cubic LaPdBi intermetallic (F-43m, cubic) was studied in r2SCANh, where its unit cell volume equals 330.5 Å³, its number of formula units Z equals 4 and its volume per atom equals 27.54 Å³.
trigonal SrTmIO6 (P-31c, trigonal) was studied in r²SCAN, where its cell volume V (18 atoms) equals 271.4 Å³.
tetragonal LiBO2 was studied in r2SCANh, where its conventional cell volume equals 113.1 Å³, its number of atoms in the cell equals 16 and its volume per atom equals 7.070 Å³.
trigonal PdMn2 intermetallic (P-3m1, trigonal) was studied in GGA-PBE (remark: not the ground state), where its unit-cell volume equals 44.25 Å³ and its number of atoms in the cell equals 3.
InAl5P2As4 (P3m1) was studied in DFT-LDA, where its unit cell volume (Z = 1) equals 269.3 Å³.
Within r2SCAN+U, V3O5 (P2/c) is found to have a volume of the unit cell (Z = 4) of 329.6 Å³ and a volume per atom of 10.30 Å³.
Mn2Au4Zn3 (C2/m) was studied in r²SCAN, where its unit-cell volume equals 286.0 Å³ and its number of atoms in the cell equals 18.
Within r²SCAN, orthorhombic CmClF2 (Cmcm, orthorhombic) is found to have a volume of the conventional unit cell (16 atoms) of 275.7 Å³.
Within MACE-MPA-0 (machine-learned potential), monoclinic In4Al2As3Sb3 (C2, monoclinic) is found to have a unit cell volume of 729.8 Å³ and a number of formula units Z of 2.
Within r²SCAN, ZrNiAgSi2 (I-4m2) is found to have a volume of the conventional unit cell (10 atoms) of 151.9 Å³.
Within SG4, monoclinic NbPt3 intermetallic (P21/m, monoclinic) is found to have a unit-cell volume (16 atoms) of 245.2 Å³.
Within r²SCAN, orthorhombic CuAu3Ga2 intermetallic (Pmmn, orthorhombic) is found to have a unit cell volume of 196.2 Å³ and a number of formula units Z of 2.
orthorhombic Ba2Sr2PbTe5 (barium strontium lead telluride) (Amm2, orthorhombic) was studied in r²SCAN, where its cell volume (Z = 4) equals 1594 Å³.
Within HSE, cubic NaBaAs (sodium barium arsenide) (F-43m, cubic) is found to have a conventional cell volume of 419.3 Å³ and a number of atoms in the cell of 12.
Within Stillinger-Weber (force field), tetragonal Zn6Te3S2Se (P-4m2, tetragonal) is found to have a unit-cell volume of 296.2 Å³ and a number of atoms in the cell of 12.
cubic WCo2Si (tungsten cobalt silicide) (Fm-3m, cubic) was studied in vdW-DF-cx, where its unit cell volume equals 190.2 Å³ and its number of formula units Z equals 4.